Compound  Theory  Unit cell volume [Å³]  Number of formula units Z
B19 MgCd  r2SCAN  83.52  2